Simulation summary

[DFT (r2SCAN)] SrReF6 (space group R-3): unsigned on-site spin magnetic moment (Re, w/ SOC) = 1.46 Bohr magnetons